DFT results

Mo5WAl8 (space group Amm2) by PET-MAD-S 1.6 (machine-learned potential) => volume of the unit cell 426.6 Å³, number of formula units Z 2, volume per atom 15.24 Å³
lanarkite-type Pb2MoO5 by DFT-r2SCAN => unit cell volume (Z = 4) 559.7 Å³, volume per atom 17.49 Å³